Calculated properties

PBEsol gives Co2N (Pnnm) a unit-cell volume of 52.86 Å³ and a number of atoms in the cell of 6. r2SCAN gives K₂Zn(H₂P₂O₇)₂·2H₂O (P-1) a unit-cell volume of 356.2 Å³ and a number of atoms in the cell of 31. r2SCAN predicts that NiBeP (Pnma) has a unit-cell volume (Z = 4) of 136.7 Å³ and a volume per atom of 11.39 Å³. r2SCANh gives LiCaP7 (P212121) a unit-cell volume (Z = 4) of 869.4 Å³ and a volume per atom of 24.15 Å³. r2SCAN+U predicts that MnNa₃F₇ (Cm) has a unit-cell volume of 284.5 Å³, a number of formula units Z of 2 and a volume per atom of 12.93 Å³. PBEsol gives Ag₂CaGeS₂Se₂ (C2) a unit-cell volume (Z = 2) of 358.8 Å³ and a volume per atom of 22.42 Å³. PBE gives GaAgSeTe (P4/mmm) a unit-cell volume of 92.72 Å³ and a number of formula units Z of 1. PET-OMat-S (machine-learned potential) gives Sc2HfN (Immm) a unit-cell volume (8 atoms) of 144.4 Å³. r2SCAN predicts that K2NaAsBr2Cl4 (I4/mmm) has a unit-cell volume of 584.4 Å³, a number of formula units Z of 2 and a volume per atom of 29.22 Å³. SOGGA predicts that Cu6AsPS4Se4 (Amm2) has a unit-cell volume of 595.0 Å³ and a number of atoms in the cell of 32. r2SCAN predicts that Zr₃ScB (Pm-3m) has a unit-cell volume of 106.8 Å³, a number of atoms in the cell of 5 and a volume per atom of 21.36 Å³. r2SCAN+D3(BJ)+SOC predicts that C3H3BrN2S3 (P21/m) has a unit-cell volume (24 atoms) of 390.9 Å³. optB88-vdW gives BaGeCl₄ (P4/nmm) a unit-cell volume of 327.8 Å³ and a number of atoms in the cell of 12. PBE gives AsAl₂BN₄ (Pm) a unit-cell volume (8 atoms) of 78.15 Å³. SCAN predicts that Fe7Ru (P-6m2) has a unit-cell volume (Z = 1) of 82.17 Å³. PBEsol gives NbInO₄ (Cmcm) a unit-cell volume of 354.3 Å³ and a number of atoms in the cell of 24.